Computed values

[PBEsol+DMFT] La2Cr2CSi2 in I4/mmm, tetragonal: electronic specific heat coefficient = 17.493 mJ/(mol K²)
[DFT (r2SCAN)] alpha-samarium metaborate (SmB3O6): vibrational entropy at 50 K = 7 J/(mol K), vibrational entropy at 100 K = 31 J/(mol K), vibrational entropy at 200 K = 85 J/(mol K), vibrational entropy at 298 K = 134 J/(mol K), vibrational entropy at 600 K = 255 J/(mol K), vibrational entropy at 1000 K = 366 J/(mol K)
[self-consistent phonons (a learned potential corrected by r2SCAN, on DFT's structure as the potential relaxed it when warm)] Pb2CdS3 in P-3m1, trigonal, temperature: 600: minimum static SCPH frequency in the supercell at 600 K with a machine-learned potential corrected to r2SCAN = 25 cm⁻¹, static ω of the softest cell-doubling phonon (T = 600 K, SCPH, r²SCAN-corrected ML potential) = 25 cm⁻¹, static SCPH frequency of the lowest zone-center optical mode at 600 K using an r2SCAN-corrected MLIP = 42 cm⁻¹, degree of anharmonicity at 600 K (SCPH, machine-learned potential corrected to r2SCAN) = 0.48, SCPH phonon free energy at 600 K using a machine-learned potential corrected to r2SCAN = -214.8 meV/atom, lattice vibrational entropy at T = 600 K (SCPH, ML force field corrected to r2SCAN) = 355.2 J/(mol K)
[DFT (r2SCAN)] MnAlCr4S8 in F-43m, cubic: isochoric molar heat capacity at 50 K = 45 J/(mol K), isochoric molar heat capacity at 100 K = 147 J/(mol K), isochoric molar heat capacity at 200 K = 267 J/(mol K), isochoric molar heat capacity at 298 K = 308 J/(mol K), isochoric molar heat capacity at 600 K = 337 J/(mol K), isochoric molar heat capacity at 1000 K = 346 J/(mol K)
[DFT (r2SCAN)] barium uranate (BaUO4) in Pbcm, orthorhombic: vibrational entropy at 50 K = 16.2 J/(mol K), vibrational entropy at 100 K = 49.8 J/(mol K), vibrational entropy at 200 K = 110.4 J/(mol K), vibrational entropy at 298 K = 156.6 J/(mol K), vibrational entropy at 600 K = 250.8 J/(mol K), vibrational entropy at 1000 K = 324.6 J/(mol K) [experiment: standard entropy 177.8 J/(mol K) (298.15 K, adiabatic calorimetry)]
[DFT (r2SCAN)] MgAg4Ga2 in I4/mmm: energy above the convex hull = 94 meV/atom, crystal binding energy relative to isolated atoms = 2.68 eV atom⁻¹, total DOS at the Fermi energy = 0.24 per eV per atom, bare electronic specific heat coefficient γ = 3.99 mJ/(mol K²), density = 7.93 g cm⁻³
[DFT (r2SCAN)] LaScP in I4/mmm, tetragonal: lowest optical-branch frequency at the BZ center (negative for an imaginary mode) = 95.27 cm⁻¹, mean linear expansion coefficient α at 300 K = 13.48 ×10⁻⁶ K⁻¹, Grüneisen parameter at 300 K = 1.776, Cp (300 K) = 74.67 J/(mol K), entropy at 298.15 K = 105.27 J/(mol K)
[DFT (r2SCAN)] V5Cr4Ru in P4/mmm, tetragonal: energy above the convex hull = 53 meV/atom, crystal binding energy relative to isolated atoms = 4.46 eV atom⁻¹, total DOS at the Fermi energy = 0.69 per eV per atom, bare electronic specific heat coefficient γ = 16.3 mJ/(mol K²), density = 7.31 g cm⁻³
[PBEsol+DMFT] LaNi2O4 in I4_1/a, tetragonal: electronic specific heat coefficient = 65.331 mJ/(mol K²)
[DFT (r2SCAN)] Zr2Ag in I4/mmm, tetragonal: energy above the convex hull = 0.0 meV/atom, crystal binding energy relative to isolated atoms = 4.85 eV atom⁻¹, total DOS at the Fermi energy = 0.53 per eV per atom, bare electronic specific heat coefficient γ = 3.72 mJ/(mol K²), density = 7.55 g cm⁻³
[r2SCAN+rVV10] FeInO in P4/mmm: energy above the convex hull = 396 meV/atom, crystal binding energy relative to isolated atoms = 4.14 eV atom⁻¹, total DOS at the Fermi energy = 0.38 per eV per atom, bare electronic specific heat coefficient γ = 2.73 mJ/(mol K²), density = 6.20 g cm⁻³
[r2SCAN+rVV10] AgCuIn2Te4 in I-4, tetragonal: vibrational entropy at 50 K = 73.6 J/(mol K), vibrational entropy at 100 K = 164.0 J/(mol K), vibrational entropy at 200 K = 285.6 J/(mol K), vibrational entropy at 298 K = 362.4 J/(mol K), vibrational entropy at 600 K = 499.2 J/(mol K), vibrational entropy at 1000 K = 600.8 J/(mol K)